First-principles data

r²SCAN gives AlB8Hf3 (space group P6/mmm) a ⟨ε2^inter⟩ (800–2500 nm) of 30.
r²SCAN predicts that CCoSc (space group C2/m) has a ⟨ε2^inter⟩ (800–2500 nm) of 28.
r²SCAN predicts that Sr3AuAl3Ge2 (space group P-62m) has a ⟨ε2^inter⟩ (800–2500 nm) of 22.
r²SCAN predicts that TaZnGa (space group Amm2) has a ⟨ε2^inter⟩ (800–2500 nm) of 35.
r²SCAN predicts that CaCuSn (space group Pnma) has a ⟨ε2^inter⟩ (800–2500 nm) of 18.
r²SCAN gives Mn5Si (space group P4/mmm) a ⟨ε2^inter⟩ (800–2500 nm) of 30.
r2SCAN+U+rVV10 predicts that F2TlV (space group R-3m) has a ⟨ε2^inter⟩ (800–2500 nm) of 2.9.
r²SCAN predicts that CeScSi (space group I4/mmm) has a ⟨ε2^inter⟩ (800–2500 nm) of 20.
r2SCAN+rVV10 predicts that GaSiTe4 (space group I-4) has a ⟨ε2^inter⟩ (800–2500 nm) of 6.5.
r²SCAN predicts that Nb6ScSn5 (space group R-3m) has a ⟨ε2^inter⟩ (800–2500 nm) of 42.
r²SCAN predicts that MoTaZr2 (space group P4mm) has a ⟨ε2^inter⟩ (800–2500 nm) of 47.
r²SCAN predicts that YZnIn (space group Imm2) has a ⟨ε2^inter⟩ (800–2500 nm) of 29.
r²SCAN predicts that Ir3NiSb8 (space group P2/m) has a ⟨ε2^inter⟩ (800–2500 nm) of 17.
r²SCAN gives Al2OTi6 (space group P-3m1) a ⟨ε2^inter⟩ (800–2500 nm) of 39.
r²SCAN gives FeB-type PtY a ⟨ε2^inter⟩ (800–2500 nm) of 32.
r²SCAN predicts that Ir2NdSi2 (space group I4/mmm) has a ⟨ε2^inter⟩ (800–2500 nm) of 24.